| crystal | symmetry | theory | remark | result |
|---|---|---|---|---|
| RbCoAsO4 | No. 148 | r2SCAN+U | - | net magnetic moment 0.00 μB/formula unit |
| Cs2ZnSiTe4 | No. 5 | r2SCAN | - | total magnetic moment 0.00 μB/formula unit |
| Sc3ZnAl7Ge | Cmcm | r2SCAN | - | net moment 0.00 μB/formula unit |
| Cs2Se2O7 | No. 1 | r2SCAN | - | magnetic moment 0.00 μB/formula unit |
| LiMnNi2 | No. 225 | r2SCAN | - | magnetic moment per formula unit 4.55 μB |
| FePd4Ni4 | C2/m | r2SCAN | another spin order may be lower | net magnetic moment 7.91 μB per formula unit |
| K3VCl6 | No. 14 | r2SCAN+U+rVV10 | - | net magnetic moment 2.0 μB/formula unit |
| La7CrTi8Sb8O48 | P312 | r2SCANh | the magnetic order is undecided | net magnetic moment 3.00 μB per formula unit |
| Ba2Hg | No. 139 | r2SCAN | - | magnetic moment 0.00 μB per formula unit |
| Lu2Hf3 | No. 63 | r2SCAN | - | net magnetic moment 0.00 μB/formula unit |
| BeO | Fm-3m | HSE06 | - | net moment per formula unit 0.00 μB |
| K2MoO2F4 | No. 8 | r2SCAN+rVV10 | - | magnetic moment 0.00 μB per formula unit |
| LaCoB5O10 | P21/c | r2SCAN+U | - | magnetic moment per formula unit 3.00 μB |
| LaCoSnN | No. 129 | r2SCAN | another spin order may be lower | total magnetic moment 1.4 μB per formula unit |
| PbMgF6 | No. 148 | r2SCAN+rVV10 | - | magnetic moment 0.00 μB/formula unit |
| Ti3TaO3N | No. 99 | r2SCAN | - | total magnetic moment 0.00 μB per formula unit |
| Y3TiN | No. 221 | N12-SX | doubtful; another spin order may be lower | total magnetic moment 3.96 μB per formula unit |
| MoFeB2 | No. 38 | r2SCAN | - | total spin moment per formula unit 2.38 μB |
| V2As | No. 59 | PBEsol | - | total spin moment per formula unit 0.00 μB |
| Ti3Ta | Fm-3m | r2SCAN | - | magnetic moment 1.35 μB per formula unit |
| Ba2VO4 | No. 139 | PBE+U | - | total magnetic moment 0.00 μB/formula unit |
| TaCu2Si2 | No. 164 | r2SCAN | - | magnetic moment 0.00 μB/formula unit |
| W4Mn | I4/m | r2SCAN | other calculations of this phase find no net moment | magnetic moment 1.98 μB per formula unit |
| Fe2CoNi | No. 139 | LDA+SOC | - | magnetic moment 6.05 μB per formula unit |